First-principles data

crystal	space group	method	cell volume V [Å³]	number of formula units Z
Pb₂SSe	P4/mmm	LDA	103.3	1